cubic Laves phase Co₂Ti; DFT (r2SCAN); density of states at the Fermi level 0.72 per eV per atom
Ti3NbIn2C2 [P3m1]; DFT (r2SCAN); B_0 148 GPa
AlCdSbTe [Pmn2₁]; DFT (r2SCAN); volume per atom 32.1 Å^3/atom
ordered BeSn₀.₅Ge₀.₅As₂ [I4̄], +2% (001) biaxial strain, out-of-plane dimension fixed; hybrid DFT (HSE06); lowest zone-center optical phonon frequency (negative if imaginary) 95.69 cm-1
BaPdPt₂ [R3̄m]; DFT (r2SCAN); minimum palladium–platinum bond distance d_min 2.71 Å; minimum barium–palladium bond distance d_min 3.20 Å; minimum barium–platinum bond distance d_min 3.21 Å
GeNi₆Ti [P4/mmm]; DFT (r2SCAN); density of states at the Fermi level 0.33 per eV per atom
BaGaIr₂Sn [P4/nmm], neutral Sn-on-Ir antisite (4-fold site), relative to the pure elements, supercell of 30 atoms; DFT (PBEsol); ΔE_f 0.79 eV
ClO₄WY [C2/m]; hybrid DFT (HSE06); calculated lowest direct bandgap 4.91 eV; calculated energy gap including spin-orbit interaction 4.52 eV; calculated direct band gap with SOC 4.88 eV
La₂O₇Rh₂ [Fd3̄m]; DFT (r2SCAN); reflectivity for light of wavelength 450 nm 31 %; reflectivity for light of wavelength 550 nm 27 %; reflectivity for light of wavelength 633 nm 21 %; reflectivity for light of wavelength 650 nm 20 %
MgTe [R3m], at 0.5 gigapascals; hybrid DFT (HSE06); calculated band gap 3.35 eV [experiment: MgTe (phase not stated) at ambient pressure: band gap 3.5 eV (approximate)]
Ba₂CaO₆Pt [Fm3̄m]; DFT (r2SCAN); mean net atomic charge of Ba from Bader analysis 1.60 e; mean net atomic charge of Ca from Bader analysis 1.56 e; mean net atomic charge of Pt from Bader analysis 1.99 e; mean net atomic charge of O from Bader analysis -1.13 e
(110)-oriented Au₂ScZn surface [Fm3̄m], slab thickness = 6.9 Å; HISS; electronic density of states near the Fermi level (within about 0.2 eV) 0.351 states/eV per atom